Calculated properties

monoclinic SrZnAl (C2/m) | r2SCAN meta-GGA | dNN(Zn–Al) 2.68 Å | dNN(Sr–Zn) 3.21 Å
SrMgAl (Pnma) | r2SCAN meta-GGA | dNN(Mg–Al) 2.91 Å | dNN(Sr–Al) 3.45 Å
tetragonal LaIr₂Ge₂ (P4/nmm) | r2SCAN meta-GGA | dNN(Ir–Ge) 2.48 Å | dNN(La–Ir) 3.26 Å
tetragonal TaV₄Mo₅ (P4/mmm) | r2SCAN meta-GGA | dNN(V–Mo) 2.65 Å | dNN(Ta–Mo) 2.75 Å
orthorhombic CsLiPu₂S₄ (Cmcm) | r²SCAN+rVV10 | dNN(Li–S) 2.38 Å | dNN(Pu–S) 2.77 Å | dNN(Cs–S) 3.42 Å
Pb3Cu3(PO4)4 (C2/c) | r²SCAN+U | dNN(P–O) 1.52 Å | dNN(Cu–O) 1.92 Å | dNN(Pb–O) 2.35 Å
orthorhombic Y₂RhAuGa₄ (Amm2) | r2SCAN meta-GGA | smallest gallium–gallium separation d_min 2.54 Å | dNN(Rh–Ga) 2.61 Å | dNN(Au–Ga) 2.68 Å | dNN(Y–Rh) 2.91 Å | dNN(Y–Au) 2.96 Å
tetragonal BaSrCaAg (P4mm) | r2SCAN meta-GGA | dNN(Ca–Ag) 3.21 Å | dNN(Ba–Ag) 3.55 Å | smallest strontium–strontium separation d_min 4.00 Å
monoclinic Nb₂O₃ (C2/c) | r2SCAN meta-GGA | dNN(Nb–O) 2.06 Å
triclinic NiIn(BO₃)₂ (P1̄) | r²SCAN+U | dNN(B–O) 1.36 Å | dNN(Ni–O) 1.91 Å | dNN(In–O) 2.13 Å
trigonal GaGeSb (P3̄m1) | r²SCAN+rVV10 | smallest gallium–gallium separation d_min 2.44 Å | smallest germanium–germanium separation d_min 2.54 Å | dNN(Ga–Sb) 2.62 Å
orthorhombic Pt₃Cu₃Zn₂ (Pmmm) | r2SCAN meta-GGA | smallest copper–copper separation d_min 2.59 Å | dNN(Pt–Zn) 2.61 Å | dNN(Pt–Cu) 2.62 Å
orthorhombic La₂WN₃ (Immm) | r2SCAN meta-GGA | dNN(W–N) 2.01 Å | dNN(La–N) 2.59 Å
MgHgI2 (R-3m) | r²SCAN+rVV10 | dNN(Mg–I) 2.90 Å | dNN(Hg–I) 3.84 Å
Ca2Ni4Ge3P (P-4m2) | r2SCAN meta-GGA | dNN(Ni–Ge) 2.32 Å | dNN(Ni–P) 2.32 Å | dNN(Ca–Ge) 3.10 Å
HfZrPdAg (P4mm) | r2SCAN meta-GGA | dNN(Hf–Pd) 2.78 Å | dNN(Pd–Ag) 2.87 Å | dNN(Zr–Ag) 2.92 Å
rhombohedral Rb₃Pd₂O₆ (R3̄) | r2SCAN meta-GGA | dNN(Pd–O) 2.00 Å | dNN(Rb–O) 2.78 Å
orthorhombic TbTmMgS₄ (Imma) | r2SCAN meta-GGA | dNN(Mg–S) 2.48 Å | dNN(Tm–S) 2.70 Å | dNN(Tb–S) 2.74 Å
tetragonal Nb₂Ga₃ (P4/m) | r2SCAN meta-GGA | smallest gallium–gallium separation d_min 2.60 Å | dNN(Nb–Ga) 2.64 Å
Nb5Ge3 (I4/mcm) | r2SCAN meta-GGA | smallest germanium–germanium separation d_min 2.54 Å | dNN(Nb–Ge) 2.60 Å
rhombohedral TlSrSeBr (R3m) | r²SCAN+rVV10 | dNN(Sr–Se) 3.05 Å | dNN(Sr–Br) 3.10 Å | dNN(Tl–Se) 3.13 Å
tetragonal CaLa₅In₄ (P4/mmm) | r2SCAN meta-GGA | dNN(La–In) 3.38 Å | dNN(Ca–La) 3.80 Å
rhombohedral Mg₆RhIn (R3̄m) | r2SCAN meta-GGA | dNN(Mg–Rh) 2.75 Å | smallest magnesium–magnesium separation d_min 2.76 Å | dNN(Mg–In) 3.00 Å
LaAcCuO4 (I4mm) | r²SCAN+U | dNN(Cu–O) 1.91 Å | dNN(La–O) 2.36 Å | dNN(Ac–O) 2.44 Å
monoclinic Cu₂NiO₄ (C2/m) | r²SCAN+U | dNN(Cu–O) 1.82 Å | dNN(Ni–O) 1.93 Å
MnCr2GeTe6 (R3) | r²SCAN+rVV10 | dNN(Cr–Te) 2.72 Å | dNN(Mn–Te) 2.73 Å | dNN(Ge–Te) 2.81 Å
monoclinic Ca₂PdAg (P2₁/m) | r2SCAN meta-GGA | dNN(Pd–Ag) 2.79 Å | dNN(Ca–Pd) 3.07 Å
cubic Na₂S | r2SCAN meta-GGA | dNN(Na–S) 2.82 Å
trigonal ordered MoTe₀.₅Se₁.₅ (P3m1) | r²SCAN+rVV10 | dNN(Mo–Se) 2.53 Å | dNN(Mo–Te) 2.70 Å
ScCuZn (Amm2) | r2SCAN meta-GGA | dNN(Cu–Zn) 2.52 Å | smallest zinc–zinc separation d_min 2.53 Å | dNN(Sc–Cu) 2.87 Å
rhombohedral Ag₃AuSe₂ (R32) | r2SCAN meta-GGA | dNN(Au–Se) 2.48 Å | dNN(Ag–Se) 2.80 Å
C23H16 (P-1) | r²SCAN+rVV10 | dNN(C–H) 1.08 Å | smallest carbon–carbon separation d_min 1.36 Å